Crystal & Space group & Case & Theory & Remark & Result \\
\hline
Mg₂In₂Se₅ & #164 & In vacancy & HSE & further charges may be stable & E(1-/1+) - E_VBM 0.59 eV; E_CBM - E(1-/1+) 0.85 eV; E(3-/1-) - E_VBM 1.30 eV; E_CBM - E(3-/1-) 0.15 eV \\
melt-quenched amorphous HfSiO₄ & - & Ti dopant on a Si site, mean over sites & HSE & this method failed its lab check; a learned potential made the glass & E(1-/0) - E_VBM 4.80 eV; E_CBM - E(1-/0) 1.14 eV; E(2-/1-) - E_VBM 5.32 eV; E_CBM - E(2-/1-) 0.62 eV; E(2-/0) - E_VBM 5.06 eV; E_CBM - E(2-/0) 0.88 eV \\
Te₂Se & #186 & F dopant on a Se site & DD-RSH-CAM & - & E(0/1+) - E_VBM 0.70 eV; E_CBM - E(0/1+) 0.00 eV \\
Au3NbTe4 & P-43m & Co on Nb's site & DD-RSH-CAM & further charges may be stable & E(3-/1-) - E_VBM 0.45 eV; E_CBM - E(3-/1-) 1.21 eV \\
bixbyite indium oxide & - & Zn–vacancy complex (Zn_In–V_In) & PBE0 & Zn_In–v_In(-4) may not be converged & E(4-/1-) - E_VBM 2.95 eV \\
Sc₂In₄O₉ & #165 & F dopant on an O site, site 12g at 0.04 0.36 0.92 & r2SCAN with HSE06 band edges & - & E(0/1+) - E_VBM 3.99 eV; E_CBM - E(0/1+) 0.02 eV \\
Rb₂ThF₆ & #189 & Y dopant on a Th site & r2SCAN with HSE06 band edges & further charges may be stable & E(1-/0) - E_VBM 2.93 eV; E_CBM - E(1-/0) 5.79 eV \\
hafnium oxide (HfO₂) & #29 & Si–H complex (Si_Hf–Hᵢ) & r²SCAN & - & E(1-/1+) - E_VBM 2.84 eV \\
Mg₃Se₂S & #9 & S vacancy & r2SCAN+rVV10 with HSE06 band edges & - & E(1+/2+) - E_VBM 1.87 eV; E_CBM - E(1+/2+) 1.98 eV; E(0/1+) - E_VBM 1.95 eV; E_CBM - E(0/1+) 1.90 eV \\
ordered GaAs₀.₂₅P₀.₇₅ & #215 & As vacancy & DD-RSH-CAM & further charges may be stable & E(1+/3+) - E_VBM 0.11 eV; E_CBM - E(1+/3+) 1.85 eV; E(1-/1+) - E_VBM 0.95 eV; E_CBM - E(1-/1+) 1.01 eV \\
wurtz-stannite Cu₂MgSiSe₄ & - & Si antisite on the Mg site & HSE & - & E(1+/2+) - E_VBM 0.58 eV; E_CBM - E(1+/2+) 1.60 eV; E(0/1+) - E_VBM 0.70 eV; E_CBM - E(0/1+) 1.48 eV; E(1-/0) - E_VBM 2.00 eV; E_CBM - E(1-/0) 0.18 eV \\
beta-gallium oxide & #12 & Be–vacancy complex (Be_Ga–V_Ga) & PBE0 & Be_Ga–v_Ga can rearrange into a lower defect & E(3-/2-) - E_VBM 2.82 eV \\
SrTiO3 & Imma & F on O's site, site 8g at 0.25 0.51 0.25 & HSE & By its imaginary polar vibration the perfect crystal would distort at 0 K, and these numbers are for the undistorted form & E(0/1+) - E_VBM 3.38 eV; E_CBM - E(0/1+) 0.00 eV \\
bismuth oxysulfide (Bi₂O₂S) & #58 & S vacancy & HSE & further charges may be stable & E(1+/2+) - E_VBM 1.58 eV; E_CBM - E(1+/2+) 0.00 eV; E(0/1+) - E_VBM 1.58 eV; E_CBM - E(0/1+) 0.00 eV \\
α-alumina & #167 & C–Ti complex (C_Al–Ti_Al) & HSE & C_Al–Ti_Al(-3) has rearranged away from the named sites; C_Al–Ti_Al(-4) has rearranged away from the named sites; the host may rearrange around C_Al–Ti_Al(-4) & E(4-/3-) - E_VBM 6.45 eV; E_CBM - E(4-/3-) 1.65 eV \\
tetragonal strontium hafnate & - & Sr vacancy & HSE & The perfect crystal gains by a distortion that a defect or a carrier set off in another calculation, so it is probably unstable at 0 K, and these numbers are for the undistorted form & E(1-/0) - E_VBM 0.64 eV; E_CBM - E(1-/0) 5.08 eV; E(2-/1-) - E_VBM 0.73 eV; E_CBM - E(2-/1-) 4.99 eV \\
monoclinic GaAlO₃ & #12 & Mg dopant on an Al site & r2SCAN with HSE06 band edges & further charges may be stable & E(1-/0) - E_VBM 1.30 eV; E_CBM - E(1-/0) 3.84 eV \\
orthorhombic scandium tungstate & - & Sc self-interstitial & DD-RSH-CAM & - & E(2+/3+) - E_VBM 4.64 eV; E_CBM - E(2+/3+) 3.62 eV \\
CaY2ZrO6 & R3 & interstitial H & r2SCAN with HSE06 band edges & - & E(1-/1+) - E_VBM 3.93 eV; E_CBM - E(1-/1+) 2.30 eV \\
MgTa₂Ir₃Sb₃ & #9 & Te dopant on a Sb site, site 4a at 0.27 0.42 0.75 & r2SCAN with HSE06 band edges & - & E(0/1+) - E_VBM 1.51 eV; E_CBM - E(0/1+) 0.02 eV \\
RbCu₂VS₄ & #40 & F dopant on a S site, site 4b at 0.25 0.3 0.51 & HSE & further charges may be stable & E(0/1+) - E_VBM 0.51 eV; E_CBM - E(0/1+) 1.64 eV \\
Mg3ZnS4 & P-43m & Mg vacancy & r2SCAN with HSE06 band edges & further charges may be stable & E(2+/3+) - E_VBM 0.12 eV; E_CBM - E(2+/3+) 3.98 eV; E(0/2+) - E_VBM 1.09 eV; E_CBM - E(0/2+) 3.01 eV; E(2-/1-) - E_VBM 2.27 eV; E_CBM - E(2-/1-) 1.83 eV \\
ordered CuAlTe₁.₅S₀.₅ & #5 & N dopant on a Te site, site 4c at 0.25 0.72 0.76 & DD-RSH-CAM & - & E(1-/0) - E_VBM 0.06 eV; E_CBM - E(1-/0) 2.41 eV \\
schafarzikite-type zinc antimonite & - & Zn antisite on the Sb site & r2SCAN with HSE06 band edges & - & E(1-/0) - E_VBM 1.05 eV; E_CBM - E(1-/0) 2.57 eV \\